| Formula | Symmetry | Theory | Remark | E_mix (ref. Ca2Ag and Ca2Zn, both I4/mcm) [meV atom⁻¹] |
|---|---|---|---|---|
| Ca8Zn3Ag | P422, No. 89 | PBEsol | doubtful: the cell and its end members may not have kept one structure | -0.136 |